At the r2SCAN+rVV10 level, Cs2SbCl4F2 [P-1] shows a hole mass (at 7° from [01−1]) of 2.4 m_e, a hole mass (at 8° from [011]) of 14 m_e and a hole mass (at 4° from the normal to the bc plane) of 42 m_e. At the r2SCAN+rVV10 with HSE06 band edges level, K2NiF4-type Ba2ZrS4(001) covered by cubic Sc2O3(100) shows a valence offset (film less substrate) of -1.87 eV and a conduction offset (film less substrate) of 2.45 eV. According to r2SCAN with spin–orbit coupling, C5H5O4Cl [P-1] has a valence spin splitting of 0.00 meV, a valence spin splitting coefficient α of 0.00 eV Å, a conduction spin splitting of 0.00 meV and a conduction spin splitting coefficient α of 0.00 eV Å. According to HSE06 with spin–orbit coupling, electrons in RuNbP [Pnma] has a Seebeck coefficient at 300 K (doping 1e+18 per cm³) of -4 μV/K, a Seebeck coefficient at 300 K (doping 1e+19 per cm³) of -4 μV/K, a Seebeck coefficient at 300 K (doping 1e+20 per cm³) of -4 μV/K and a Seebeck coefficient at 300 K (doping 1e+21 per cm³) of -5 μV/K. According to r2SCAN, CaPt2O4 [P42/mmc] has a cohesive energy with spin-orbit coupling of 4.74 eV/atom. According to r2SCAN+rVV10, K3Ac3ZrS8 [R-3m] has a field gradient Vzz (K) of -1.30 ×10²¹ V/m², a field gradient's asymmetry (K) of 0.57, a quadrupole coupling size (K) of 1.89 MHz, a highest NQR line (K) of 0.997 MHz, a field gradient Vzz (Ac) of 23.1 ×10²¹ V/m² and a field gradient's asymmetry (Ac) of 0.27. According to r2SCAN, a neutral V vacancy in Zr2V3Al [R-3m] (24-atom cell) has a density of states within about 0.4 eV of the Fermi level of 1.274 states/eV per atom. According to r2SCAN, In2Cu2Pt4B [I4/mmm] has a theoretical band gap of 0.0 eV.